Calculated properties

formula, space group, case, method, remark, result
cubic PbSe(100) with a cubic ZnGa2O4(100) overlayer, -, -, r2SCAN+rVV10, -, shortest film–substrate distance 2.25 angstrom
ScNiSi/InAs(110) stack, -, -, r²SCAN, -, interface energy 0.84 J/m^2
PdF4 (palladium tetrafluoride), "Fdd2, #43", Pd_i defect, HSE06, further charges may be stable, (2+/+) double donor level above the valence band 1.26 eV; (2+/+) double donor level below the conduction band 1.72 eV; (+/0) donor level above the valence band 1.94 eV; (+/0) donor level below the conduction band 1.03 eV
AlMn6V5, "Immm, #71", -, r2SCAN + SOC, -, MAE density 0.020 MJ/m³; magneto-crystalline anisotropy energy E_MCA 0.0018 meV per magnetic atom; magnetic hardness parameter κ 0.52; theoretical maximum energy product 18 kJ/m³; spin-only magnetisation 0.30 T